r2SCAN+U gives NaNi2IO6 [R3] an EFG tensor eigenvalue V_zz for Na of 0.55 ×10²¹ V/m², an asymmetry parameter of the electric field gradient at Na of 0.00, an absolute value of eQV_zz/h at the sodium nucleus of 1.37 MHz, a highest nuclear quadrupole resonance frequency of sodium of 0.686 MHz, an EFG tensor eigenvalue V_zz for I of 0.93 ×10²¹ V/m² and an asymmetry parameter of the electric field gradient at I of 0.00.
r²SCAN predicts that Ir1 Pt2 Rh3 [#123] has a ⟨q_Bader⟩(Rh) of 0.16 e, a ⟨q_Bader⟩(Ir) of -0.05 e and a ⟨q_Bader⟩(Pt) of -0.22 e.
r²SCAN predicts that Co2 Rh1 V2 [#127] has an ε_1 at 633 nm of 11 and an ε_2 at 633 nm of 46.
r2SCAN+rVV10 gives a neutral Sr vacancy in Sr2YGaTe5 [Cmc21] (site 4a at 0 0.12 0, Sr-rich) an unrelaxed E_form of 6.11 eV.
r2SCAN+rVV10 predicts that Ba2 Bi5 In2 [#123] has an unscreened intraband plasma energy of 4.56 eV, a smallest principal value of unscreened ħω_p of 3.29 eV, a lowest bulk plasmon energy of 11.03 eV, a negative of the ratio of the real to the imaginary part of the permittivity at 633 nm of 0.50, a solar absorptance of an opaque sample of 33 % and a luminous transmittance of a 10 nm thick film of 24 %.
r2SCAN shifted to the HSE06 gap with spin–orbit coupling gives Rb3NaAu2Bi2 [Pm] a long-wavelength limit of the optical refractive index n_∞ of 3.04, a high-frequency dielectric constant of 9.26, an index of refraction at 589 nm of 3.91, a long-wavelength refractive-index anisotropy of 0.695, a birefringence at a wavelength of 589 nm of 1.559 and a lowest photon energy with direct absorption coefficient α_dir ≥ 1 μm⁻¹ of 1.32 eV.
r²SCAN gives rhombohedral Ca3SiO5 [R3m] a valence-band separation E_v1 − E_v2 of 0.07 eV.
r2SCAN+rVV10 predicts that Ag2 Cu1 Sb1 Se4 [#121] has a NN Cu–Se separation of 2.40 angstrom, a NN Sb–Se separation of 2.57 angstrom and a NN Ag–Se separation of 2.61 angstrom.
r²SCAN predicts that Al1 F5 K2 [#123] has a static ε_r of 5.2.
r²SCAN gives ordered Sr0.5Ca0.5Al [#63] an absolute value of eQV_zz/h at the calcium nucleus of 0.620 MHz, a highest nuclear quadrupole resonance frequency of calcium of 0.132 MHz, an EFG tensor eigenvalue V_zz for Al of 1.80 ×10²¹ V/m², an asymmetry parameter of the electric field gradient at Al of 0.08, an absolute value of eQV_zz/h at the aluminum nucleus of 6.38 MHz and a highest nuclear quadrupole resonance frequency of aluminum of 1.91 MHz.
r2SCAN+rVV10 gives Pd (001) on an YVO4 (110) substrate an interface spacing of 1.77 angstrom.
r2SCAN+rVV10 gives C17H11LaO11 [#2] a bulk modulus B_0 of 22 GPa.
r²SCAN gives Sc2PdPt [P4/mmm] (remark: metallic, and in good metals electrons carry most of the heat) a K/G of 3.14, a speed of longitudinal sound waves of 4.61 km s⁻¹, a transverse elastic wave velocity v_t of 2.18 km s⁻¹, a Debye velocity of 2.45 km s⁻¹, a characteristic Debye temperature Θ of 280 K and a minimal lattice thermal conductivity (k_min) of 0.73 W/m-K.
r2SCAN+rVV10 gives Au1 Cl2 Cs4 H1 [#10] an EFG tensor eigenvalue V_zz for H of -0.007 ×10²¹ V/m², an asymmetry parameter of the electric field gradient at H of 0.25, an absolute value of eQV_zz/h at the hydrogen nucleus of 0.0005 MHz and a highest nuclear quadrupole resonance frequency of hydrogen of 0.0004 MHz.
r²SCAN predicts that BiTeO4 [C2] (at 300 K) has a lattice thermal conductivity along the a axis of 1.4 W/m-K, a lattice thermal conductivity along [010] of 0.84 W/m-K and a lattice thermal conductivity along the c axis of 1.0 W/m-K.
r²SCAN predicts that Fe1 Ru2 Ta1 [#123] has a magnetization M of 0.00 μB/atom.
r²SCAN gives KEu4F10 [I4/m] a magnetization M of 1.80 μB/atom.
r2SCAN+rVV10 predicts that C6HN2OS4 [#43] has a number of electrons in occupied 2p states per C atom of 2.4, a carbon 2p band centre (filled states only, Fermi level at zero) of -6.84 eV, a number of electrons in occupied 1s states per H atom of 0.7, a hydrogen 1s band centre (filled states only, Fermi level at zero) of -8.09 eV, a number of electrons in occupied 2p states per O atom of 4.6 and an oxygen 2p band centre (filled states only, Fermi level at zero) of -4.55 eV.
r²SCAN predicts that CaPd7Au4 [P-1] has a ρλ along the worst axis of 24.0 ×10⁻¹⁶ Ω m².
r²SCAN predicts that CsCl-type MgRh [Pm-3m] (remark: metallic, and in good metals electrons carry most of the heat) has a κ_el at 300 K from the Wiedemann–Franz relation of 170 W/m-K, a K/G of 1.94, a speed of longitudinal sound waves of 5.51 km s⁻¹, a transverse elastic wave velocity v_t of 3.04 km s⁻¹, a Debye velocity of 3.39 km s⁻¹, a characteristic Debye temperature Θ of 411 K and a minimal lattice thermal conductivity (k_min) of 1.1 W/m-K.
r²SCAN predicts that Au1 Ge4 K3 [#59] has an average Bader volume of K of 24.2 Å3, an average Bader volume of Au of 31.5 Å3 and an average Bader volume of Ge of 34.8 Å3.
r²SCAN predicts that Hf1 Sc1 Si4 Zr4 [#83] has a number of electrons in occupied 3d states per Sc atom of 1.8, a scandium 3d band centre (filled states only, Fermi level at zero) of -1.34 eV, a number of electrons in occupied 5d states per Hf atom of 3.1, a hafnium 5d band centre (filled states only, Fermi level at zero) of -1.61 eV, a number of electrons in occupied 4d states per Zr atom of 3.2 and a zirconium 4d band centre (filled states only, Fermi level at zero) of -1.92 eV.
r2SCAN+rVV10 gives an As dopant on a Zn site (As_{Zn}) in LiNbO3-type ZnGeO3 [#161] (1 in 8) (remark: doubtful: it includes the strain energy of another functional's geometry) a substitutional energy of 4.56 eV.
r²SCAN predicts that C2 F1 In3 [#143] has a mean atomic volume of 19.1 Å3/atom.
r2SCAN shifted to the HSE06 gap gives As1 Cu1 La2 S5 [#36] a calculated optical absorption onset relative to E_g of 0.55 eV, a lowest photon energy with direct absorption coefficient α_dir ≥ 10 μm⁻¹ of 1.92 eV, a direct optical absorption coefficient α at λ = 589 nm of 21 per μm and a limiting efficiency of a 0.5-micrometre-thick solar cell based on the direct absorption spectrum of 17.7 %.
r²SCAN gives Al6 Mn1 Ti1 [#123] a highest spin moment in any atom-centred sphere of 2.67 μ_B.
r²SCAN predicts that Rb2PbAs2O7 [C2/c] has a mean atomic volume of 17.7 Å3/atom.
r²SCAN predicts that Ag5 Mg1 O6 Sb1 [#163] (at 600 K) has a lattice thermal conductivity along the a axis of 1.1 W/m-K, a lattice thermal conductivity along [010] of 1.1 W/m-K and a lattice thermal conductivity along the c axis of 1.8 W/m-K.
HSE06 predicts that a missing O atom (v_{O}) in h-YInO3 (site 6c at 0.31 0 0.1) (remark: further charges may be stable) has an E_ZPL (hole capture, initial charge +1) of 2.86 eV, a lattice reorganization energy λ (h⁺ capture, initial q = +1) of 1.06 eV, an average phonon energy for hole capture in charge state +1 of 50 meV, a lower bound on the Huang–Rhys factor S for hole capture in charge state +1 of 21.4, a classical activation barrier to radiationless hole capture at a centre of charge +1 of 0.76 eV and a peak emission energy E_em for hole capture at charge +1 (if radiative) of 1.80 eV.
r²SCAN predicts that K3 Mo2 Na1 O8 [#164] has an energy above the ground-state hull of 5 meV/atom, an atomization energy per atom of 4.95 eV per atom and a density of 3.22 g cm⁻³.
r²SCAN gives Co1 Pd3 [#139] an atomization energy per atom of 4.24 eV per atom and a density of 11.06 g cm⁻³.
r2SCAN+rVV10 with HSE06 band edges predicts that the LaCuOSe (102)/PdS2 (001) heterojunction has a valence band offset E_v(film) − E_v(substrate) of 0.08 eV and a conduction band offset E_c(film) − E_c(substrate) of 1.80 eV.